DFT results

Q: What does derived from the Bethe-Salpeter equation (on r2SCAN's bands) and from G0W0 with the Bethe-Salpeter equation (from r2SCAN) give for AsCl5 (Pmmn)?
A: The ratio of the singlet-triplet splitting to the singlet's energy is 13 %.